{"compound": "HfPtSi", "space_group": "F-43m, cubic", "method": "rSCAN", "minimum optical phonon frequency ω_min at the Γ point (imaginary modes negative) [cm^-1]": 182.9}